## ZnO (space group F-43m)
PBEsol results
cell volume (Z = 4): 94.74 Å³
volume per atom: 11.84 Å³

## ZrCuAg (space group P4/nmm, No. 129)
PBEsol results
cell volume (6 atoms): 100.9 Å³

## 3C-GeC
PET-OMat-S (machine-learned potential) results
unit cell volume: 97.53 Å³
number of formula units Z: 4

## KTlO2 (space group R-3m, No. 166)
r2SCAN+rVV10 results
volume of the conventional unit cell (hexagonal axes, 12 atoms): 185.6 Å³

## VPd3 (space group P63/mmc)
HISS results
remark: doubtful
unit cell volume (Z = 2): 123.6 Å³
volume per atom: 15.45 Å³

## Al2Mo2AgCu3 (space group P4mm, No. 99)
PBEsol results
cell volume (Z = 1): 110.2 Å³

## Li3Ge (space group Fm-3m, No. 225)
r²SCAN results
unit cell volume (Z = 4): 241.4 Å³

## Pb3SSe2 (space group C2/m, No. 12)
r²SCAN results
conventional cell volume: 342.0 Å³
number of atoms in the cell: 12

## Na2Li4PSb (space group Pmm2, No. 25)
PBEsol+D4 results
remark: doubtful: it relaxed to a cell whose proportions differ from the given one's by over 8%
volume of the unit cell: 156.2 Å³
number of formula units Z: 1

## CuMgRhO4 (space group Imma)
r²SCAN results
unit-cell volume: 299.3 Å³
number of atoms in the cell: 28

## ScFe2Ir5 (space group I4/mmm, No. 139)
PBE results
cell volume V (16 atoms): 227.7 Å³

## TlInAsBr (space group Fmmm, No. 69)
PBE results
cell volume: 1001 Å³
number of atoms in the cell: 32
volume per atom: 31.27 Å³

## FeCoNi (space group I4mm, No. 107)
PBEsol results
volume of the conventional unit cell: 63.88 Å³
number of atoms in the cell: 6

## Mg14NiBi (space group P-6m2, No. 187)
r²SCAN results
unit cell volume: 345.8 Å³
number of atoms in the cell: 16
volume per atom: 21.61 Å³

## Zn4SSe2Te (space group Amm2, No. 38)
r²SCAN results
volume of the conventional unit cell: 373.5 Å³
number of formula units Z: 2

## Ca3NbAu4 (space group P4/mmm, No. 123)
HISS results
volume of the unit cell (8 atoms): 176.8 Å³

## CdHg4S5 (space group I-4m2)
Stillinger-Weber (force field) results
volume of the conventional unit cell: 501.4 Å³
number of formula units Z: 2

## Cu4MnS5 (space group I-4, No. 82)
r²SCAN results
unit cell volume: 354.6 Å³
number of formula units Z: 2

## rutile TiO2
r2SCAN+D3(BJ) results
unit cell volume: 61.90 Å³
number of atoms in the cell: 6

## Ca8Mg2Sn (space group Immm, No. 71)
r²SCAN results
unit cell volume (22 atoms): 787.8 Å³
volume per atom: 35.81 Å³

## Ti3Mo2Cu (space group P4/mmm, No. 123)
HSE06 results
unit-cell volume (Z = 1): 92.30 Å³

## Si2CGe (space group P3m1, No. 156)
LDA results
cell volume (12 atoms): 176.0 Å³

## MnCoNi2Te8 (space group C2/m)
BEEF-vdW results
remark: not the ground state
unit cell volume (Z = 2): 600.9 Å³

## Ba3Bi2O6 (space group I4/mmm, No. 139)
r2SCAN+rVV10 results
volume of the conventional unit cell: 418.9 Å³
number of atoms in the cell: 22